First-principles data

We ran Stillinger-Weber (force field) on ordered Cd₀.₇₅Hg₀.₂₅S (space group R3m) and found that its lowest zone-center optical phonon frequency (negative if imaginary) is 51.30 1/cm.
We ran HSE06 on cubic boron phosphide (+4.5% shear deformation between [110] and [001]) and found that its lowest zone-center optical phonon frequency (negative if imaginary) is 817.3 1/cm.
We ran PBEsol on In2Ag2SnSb (space group P4mm) and found that its lowest zone-center optical phonon frequency (negative if imaginary) is 29.63 1/cm.
When Cr₅Si (space group P-3m1) is calculated with MACE-MPA-0 (machine-learned potential), the lowest zone-center optical phonon frequency (negative if imaginary) is 148.6 1/cm.
We ran PBEsol on Zr₂B (space group R3m) and found that its lowest zone-center optical phonon frequency (negative if imaginary) is 33.98 1/cm.
We ran PET-OMat-S (machine-learned potential) on full-Heusler FeCo₂Ga (ε_biax = +2.4% in the (001) plane, all other strains zero) and found that its lowest zone-center optical phonon frequency (negative if imaginary) is 183.4 1/cm.
When hexagonal magnesium boron nitride (biaxial ε∥ = -0.75%, (0001) plane) is calculated with r²SCAN, the lowest zone-center optical phonon frequency (negative if imaginary) is 53.23 1/cm.
When KNaLiCu₃P₂ (space group R3m) is calculated with PET-MAD-S 1.6+D3(BJ) (machine-learned potential), the lowest zone-center optical phonon frequency (negative if imaginary) is 100.3 1/cm.
We ran r²SCAN on CuCrSe₂ (copper chromium diselenide) (space group R3m) (at 5 gigapascals) and found that its lowest zone-center optical phonon frequency (negative if imaginary) is 84.52 1/cm.
When KGeSb (space group R3m) is calculated with PBEsol, the lowest zone-center optical phonon frequency (negative if imaginary) is 84.08 1/cm.
We ran r²SCAN on ZrSi₂ (zirconium disilicide) (space group Cmcm) (under uniaxial strain of +3% in the [100] direction, other dimensions fixed) and found that its lowest zone-center optical phonon frequency (negative if imaginary) is 141.8 1/cm.
When Sc₃ZnAl₃Ge₂ (space group P-62m) is calculated with PBEsol, the lowest zone-center optical phonon frequency (negative if imaginary) is 127.0 1/cm, the basal-plane ρe-ph at 300 K is 40.17 μΩ·cm, the c-axis ρe-ph at 300 K is 48.59 μΩ·cm, the λ is 0.404 and the electronic MFP λe (T = 300 K) is 4.630 nm.
We ran PBEsol on BaCuAgGeS₃Se (space group P1) (at the lattice parameters of SrCuAgGeS₃Se) and found that its lowest zone-center optical phonon frequency (negative if imaginary) is 12.47 1/cm.
We ran r²SCAN on La₂Zn₂PSbO₂ (space group P4mm) and found that its lowest zone-center optical phonon frequency (negative if imaginary) is 57.49 1/cm.
We ran rVV10 on YGeTe₃ (space group P-31m) (at the lattice parameters of ScGeTe₃) and found that its lowest zone-center optical phonon frequency (negative if imaginary) is 39.11 1/cm.
We ran r²SCAN on Ni4AlGe3 (space group Im-3m) and found that its lowest zone-center optical phonon frequency (negative if imaginary) is 19.66 1/cm.